{"compound": "CuFeO3Sr", "space_group": "#38", "method": "MACE-MPA-0 (machine-learned potential)", "unit cell volume (Z = 2) [Å³]": 169.7, "volume per atom [Å³]": 14.14}
{"compound": "CdMgSe2", "space_group": "#26", "method": "PET-OMAD-S+D3(BJ) (machine-learned potential)", "cell volume V [Å³]": 210.0, "number of atoms in the cell": 8, "volume per atom [Å³]": 26.25}
{"compound": "sillenite-type Bi12O20Si", "method": "HSE06", "unit cell volume [Å³]": 1051, "number of atoms in the cell": 66}
{"compound": "CO2 phase III", "method": "r²SCAN+D3(BJ)", "conventional cell volume (12 atoms) [Å³]": 162.8, "volume per atom [Å³]": 13.56}
{"compound": "Mg2SeTe", "space_group": "R-3m", "method": "LDA", "volume of the conventional unit cell (hexagonal axes) [Å³]": 267.2, "number of atoms in the cell": 12, "volume per atom [Å³]": 22.26}
{"compound": "MoS3TeW", "space_group": "#156", "method": "r²SCAN+rVV10", "cell volume [Å³]": 118.4, "number of formula units Z": 1}
{"compound": "ClNNi2", "space_group": "#115", "method": "PET-OMAD-S (machine-learned potential)", "unit-cell volume (4 atoms) [Å³]": 50.27}
{"compound": "Ca2Pt4Ge3Bi", "space_group": "P-4m2", "method": "r2SCAN", "unit-cell volume [Å³]": 202.7, "number of atoms in the cell": 10}